Simulation summary

BLYP predicts that PtAu (P63/mmc) has a unit cell volume (4 atoms) of 72.25 Å³ and a volume per atom of 18.06 Å³.

DFT-PBE predicts that Rh<sub>4</sub>CdSbAs<sub>2</sub> (P4/mmm, tetragonal) has a unit cell volume of 143.8 Å³ and a number of atoms in the cell of 8.

DFT-PBE gives Bi<sub>2</sub>RuAlO<sub>6</sub> (P4/mmm, tetragonal) a unit cell volume of 118.3 Å³ and a number of atoms in the cell of 10.

DFT-r2SCAN gives InGa3P4 (P3m1) a unit cell volume of 172.7 Å³ and a number of formula units Z of 1.